Computed values

1. amorphous SiO2/largely crystalline HfO2 with an oxide layer of 75% Ce and 25% Al: r²SCAN with HSE06's opening (remark: a learned potential made the glass) calculated band gap E$_{g}$ of the slab 2.620 eV
2. ordered In$_{0.5}$Al$_{0.5}$S$_{0.5}$Se$_{0.5}$ (Pm): PET-MAD-S 1.6+D3(BJ) (machine-learned potential) (remark: without LO-TO splitting) highest-frequency Γ mode without LO–TO splitting 434 cm-1
3. yttrium iridium arsenide YIrAs (I4$_{1}$md): PBEsol atomic volume 19.7 Å³ per atom
4. Pd$_{8}$As$_{2}$Te (C2/m): r2SCAN (remark: metallic, and in good metals electrons carry most of the heat) bulk-to-shear modulus ratio 4.63, longitudinal acoustic velocity 4.07 km s⁻¹, transverse speed of sound 1.66 km s⁻¹, mean acoustic wave velocity 1.88 km s⁻¹, Debye temperature 222 K, minimum phonon thermal conductivity 0.64 W/(m·K)
5. Ag$_{3}$TaSe$_{2}$S$_{2}$ (Cmm2): HSE06 calculated E$_{g}$ 2.56 eV
6. cubic Rb2PtCl6 (Fm-3m), Rb interstitial: r²SCAN+rVV10 with HSE06 band edges (remark: further charges may be stable) number of unpaired electrons (q = +1) 0.00, number of unpaired electrons (q = 0) 1
7. strontium nickel boride Sr$_{3}$Ni$_{7}$B$_{2}$ (R$\bar{3}$m): r2SCAN C11 165 GPa, C12 59.8 GPa, C13 61.3 GPa, C33 173 GPa, C44 37.7 GPa, C14 5.6 GPa
8. TaPt$_{3}$ intermetallic (Pmmn): PBEsol with spin–orbit coupling resistivity ρ at 300 K 45.0 μΩ cm
9. Ba$_{3}$Sc$_{2}$O$_{5}$F$_{2}$ (I4/mmm): r2SCAN mean on-site force constant Φ$_{ii}$ of Ba 110 N/m, mean on-site force constant Φ$_{ii}$ of Sc 280 N/m, mean on-site force constant Φ$_{ii}$ of O 152 N/m, mean on-site force constant Φ$_{ii}$ of F 41 N/m
10. gallium phosphide GaP (P4$_{2}$/mnm): HSE06 calculated E$_{g}$ 1.86 eV; vs experiment: GaP (zinc blende, F-43m): band gap 2.26 eV (indirect)
11. Cu$_{2}$Zn$_{5}$Ga$_{12}$ intermetallic (C2/m): r2SCAN Bader partial charge averaged over Cu sites -0.23 e, Bader partial charge averaged over Zn sites 0.06 e, Bader partial charge averaged over Ga sites 0.01 e
12. HfFe$_{6}$Al$_{6}$ intermetallic (Immm): r2SCAN calculated E$_{g}$ 0.00 eV
13. lanthanum niobium sulfide LaNbS$_{4}$ (P$\bar{1}$): r²SCAN+rVV10 magnitude of the spin polarisation of the Fermi-level density of states 0.00 %
14. TiBi$_{2}$ intermetallic, (101) surface slab, ~9 Å thick: r2SCAN E$_{vac}$ − E$_{F}$ 4.08 eV
15. barium oxide BaO$_{2}$ (Cmcm): HSE06 (remark: doubtful: it relaxed to a cell whose proportions differ from the given one's by over 8%) calculated minimum direct band gap 4.346 eV
16. Ba$_{6}$Ga$_{2}$O$_{3}$N$_{4}$ (P$\bar{1}$): Meep, on r²SCAN with the gap of HSE06 extinction ratio of the wire grid at 193 nm 35.1 dB, transmission of the wire grid at 193 nm 30 %
17. Zn4O3S (I-42m): SG4 elastic modulus C$_{33}$ 137.8 GPa, elastic modulus C$_{44}$ 53.33 GPa, Hill-averaged Poisson ratio 0.368, longitudinal wave velocity of the polycrystalline aggregate 5.638 km s⁻¹, transverse wave speed c$_{T}$ in a polycrystalline solid 2.573 km s⁻¹, Debye characteristic temperature from elastic data 363.3 K
18. chromium arsenide CrAs$_{2}$ (C2/m): r2SCAN Bader partial charge averaged over Cr sites 0.91 e, Bader partial charge averaged over As sites -0.45 e
19. ScBN2 (P3m1), (11-20) surface, 9.1 Å film: PBEsol valence band maximum below the vacuum level 2.62 eV
20. C$_{13}$H$_{9}$CoN$_{5}$O$_{5}$ (C2/c): r²SCAN+rVV10 enthalpy of formation -0.19 eV per atom
21. Ca$_{3}$Ni$_{7}$Ag$_{2}$ intermetallic (R$\bar{3}$m): r2SCAN Ni–Ni nearest-neighbor distance 2.46 Å, shortest Ni–Ag bond length 2.63 Å, shortest Ca–Ni bond length 2.86 Å, shortest Ca–Ag bond length 2.93 Å
22. ordered Ba$_{0.25}$Sr$_{0.5}$Ca$_{0.25}$Ir (Pm), superlattice with a 2 + 2 repeat: mBEEF (remark: doubtful: it includes the strain energy of another functional's geometry) enthalpy of formation -0.22 eV per atom
23. zirconium iron antimonide Zr$_{5}$FeSb$_{3}$ (P6$_{3}$/mcm), (10$\bar{1}$0) slab, terminated by 2 Sb over 2 Zr: r2SCAN outward displacement of the outermost Sb atoms relative to the slab centre 0.11 Å
24. Nb$_{3}$WMo$_{8}$ intermetallic (Immm), (001) slab, film 4.7 angstroms in thickness: PBEsol+DMFT largest lasting magnetic moment of any d shell in the paramagnetic regime 0.389 Bohr magnetons, largest instantaneous d-shell moment m$_{inst}$ 1.879 Bohr magnetons, quasiparticle mass enhancement factor m*/m$_{b}$ 1.229
25. Sr2InTaO6 (I4/m), Li on Sr's site: DD-RSH-CAM (remark: The perfect crystal gains by a distortion that a defect or a carrier set off in another calculation, so it is probably unstable at 0 K, and these numbers are for the undistorted form) charge-state transition level (0/−1) referenced to the VBM 1.97 eV, charge-state transition level (0/−1) under the CBM 5.31 eV
26. strontium silver gallium germanide Sr$_{2}$AgGa$_{3}$Ge$_{4}$ (P$\bar{4}$m2): r2SCAN ρλ product along the least favorable axis 107 ×10⁻¹⁶ Ω m²
27. bismuth indium sulfide Bi$_{3}$InS$_{6}$ (R3m), +3% (0001) biaxial strain: r²SCAN+D3(BJ) atomic volume 25.8 Å³ per atom
28. sodium silver tin sulfide Na$_{3}$AgSn$_{2}$S$_{6}$ (C2/m), (131) slab: r²SCAN+rVV10 specific surface energy 0.46 J/m^2
29. thallium scandium bismuth sulfide Tl$_{2}$Sc$_{2}$Bi$_{2}$S (I4/mmm): optB88-vdW calculated E$_{g}$ 0.00 eV
30. palladium gallium selenide Pd$_{8}$GaSe$_{2}$ (P$\bar{1}$): r2SCAN Bader partial charge averaged over Pd sites -0.06 e, Bader partial charge averaged over Ga sites 0.71 e, Bader partial charge averaged over Se sites -0.12 e
31. Ni$_{2}$In$_{3}$/H-terminated diamond(110) interface: r2SCAN interfacial energy 0.18 J/m^2
32. KHC$_{2}$O$_{4}$ (P2$_{1}$/c): r²SCAN+rVV10 shifted to the HSE06 gap absorption threshold for vertical transitions at α = 1 μm⁻¹ 5.31 eV, calculated offset of the absorption onset above the band gap 0.64 eV, absorption threshold for vertical transitions at α = 10 μm⁻¹ 6.09 eV, direct absorption coefficient at 589 nm 0.00 per μm, ideal solar cell efficiency η (thickness L = 0.5 μm, direct absorption) 0.0 %